Task: estimate the r2SCAN with HSE06 band edges result for Si on P's site in wurtzite GaP in P63mc (in the growth that favours it most).
Answer: formation energy with the Fermi level at midgap 0.34 eV

Q: What does r2SCAN with HSE06 band edges give for a N_O center in K₂Cd(SeO₃)₂ in R3̄m, no. 166 (Δμ at the growth limit of lowest defect ΔHf)?
A: The formation energy with the Fermi level at midgap is 3.64 eV.

Task: estimate the r2SCAN with HSE06 band edges result for a Sb_Ge center in Ca₂GeSiN₄ in I4̄, no. 82 (in equilibrium with the competing phases the host would decompose into) (remark: further charges may be stable).
Answer: formation energy with the Fermi level at midgap 3.13 eV

Task: estimate the r2SCAN+rVV10 with HSE06 band edges result for interstitial H in Bi4(P2Se6)3 in P-1 (in the growth that favours it most).
Answer: formation energy with the Fermi level at midgap 0.99 eV

Q: What does r2SCAN with HSE06 band edges give for a Pᵢ center in CaCuP in P6₃/mmc, no. 194 (Δμ at the growth limit of lowest defect ΔHf) (remark: further charges may be stable)?
A: The formation energy with the Fermi level at midgap is 1.13 eV.

Task: estimate the r2SCAN+rVV10 with HSE06 band edges result for a Li_Cd center in AgCuCdGeSe₄ in I4̄, no. 82 (Δμ at the growth limit of lowest defect ΔHf).
Answer: formation energy with the Fermi level at midgap 0.35 eV

Task: estimate the r2SCAN with HSE06 band edges result for interstitial O in CsK2Ho(PO4)2 in P-3m1 (in the growth that favours it most).
Answer: formation energy with the Fermi level at midgap 2.75 eV

Task: estimate the r2SCAN with HSE06 band edges result for a Mo_As center in SrZr₄(AsO₄)₆ in R3̄, no. 148 (Δμ at the growth limit of lowest defect ΔHf) (remark: further charges may be stable).
Answer: formation energy with the Fermi level at midgap 0.36 eV

Task: estimate the r2SCAN with HSE06 band edges result for As vacancy in PtAs2 in Pa-3 (in the growth that favours it most) (remark: further charges may be stable).
Answer: formation energy with the Fermi level at midgap 2.48 eV

Task: estimate the r2SCAN with HSE06 band edges result for a V_Sr center in Sr₆SnO₈ in Fm3̄m, no. 225 (Δμ at the growth limit of lowest defect ΔHf).
Answer: formation energy with the Fermi level at midgap 2.09 eV

Task: estimate the r2SCAN+rVV10 with HSE06 band edges result for a Cl_Se center in TlSbP₂Se₆ in P2₁, no. 4 (Wyck. 2a, frac. coords. 0.09 0.7 0.23, most defect-favoring growth limit).
Answer: formation energy with the Fermi level at midgap 0.74 eV

Q: What does r2SCAN+rVV10 with HSE06 band edges give for a Teᵢ center in BaCa₅Te₆ in C2/m, no. 12 (Δμ at the growth limit of lowest defect ΔHf)?
A: The formation energy with the Fermi level at midgap is 1.80 eV.

Task: estimate the r2SCAN+rVV10 with HSE06 band edges result for an Asᵢ center in SbAsSe₃ in Pnma, no. 62 (Δμ at the growth limit of lowest defect ΔHf) (remark: further charges may be stable).
Answer: formation energy with the Fermi level at midgap 1.03 eV

Task: estimate the r2SCAN with HSE06 band edges result for a Sr_Ag center in AgNiSbS₃ in P2₁2₁2₁, no. 19 (Δμ at the growth limit of lowest defect ΔHf).
Answer: formation energy with the Fermi level at midgap 1.26 eV

Task: estimate the r2SCAN+rVV10 with HSE06 band edges result for an As_Cu center in CuAsO₄ in C2/m, no. 12 (in equilibrium with the competing phases the host would decompose into) (remark: further charges may be stable).
Answer: formation energy with the Fermi level at midgap 1.29 eV

Task: estimate the r2SCAN with HSE06 band edges result for La vacancy in LaZnSbO in P4/nmm (in the growth that favours it most).
Answer: formation energy with the Fermi level at midgap 1.31 eV

Task: estimate the r2SCAN with HSE06 band edges result for a Si_Ga center in Sr₂ScGaS₅ in Cmc2₁, no. 36 (Δμ at the growth limit of lowest defect ΔHf).
Answer: formation energy with the Fermi level at midgap 0.09 eV

Q: What does r2SCAN with HSE06 band edges give for a V_Ti center in Tb₂Ti₂O₅S₂ in I4/mmm, no. 139 (Δμ at the growth limit of lowest defect ΔHf)?
A: The formation energy with the Fermi level at midgap is 4.22 eV.

Q: What does r2SCAN+rVV10 with HSE06 band edges give for N on S's site in Cu2CdGeTe3S in Cm (in the growth that favours it most)?
A: The formation energy with the Fermi level at midgap is 2.33 eV.

Q: What does r2SCAN+rVV10 with HSE06 band edges give for N on Te's site in CuZn2AlTe4 in I-42m (in the growth that favours it most)?
A: The formation energy with the Fermi level at midgap is 2.83 eV.

Q: What does r2SCAN with HSE06 band edges give for a F_Se center in MgZn₂Se₃ in Cc, no. 9 (Wyck. 4a, frac. coords. 0.37 0.41 0.12, most defect-favoring growth limit)?
A: The formation energy with the Fermi level at midgap is 1.15 eV.

Q: What does r2SCAN+rVV10 with HSE06 band edges give for interstitial Te in CdZnTe2 in Cm (in the growth that favours it most)?
A: The formation energy with the Fermi level at midgap is 1.27 eV.

Task: estimate the r2SCAN with HSE06 band edges result for a V_F center in Ag₂Zr(SeO₃)₂F₂ in Cmce, no. 64 (at (0, 0.15, 0.39), Wyckoff 8f, μi from equilibrium with the crystal's decomposition phases).
Answer: formation energy with the Fermi level at midgap 1.33 eV

Task: estimate the r2SCAN with HSE06 band edges result for a Sb_Al center in BaAl₂Sb₂O₇ in R32, no. 155 (Δμ at the growth limit of lowest defect ΔHf) (remark: further charges may be stable).
Answer: formation energy with the Fermi level at midgap 1.14 eV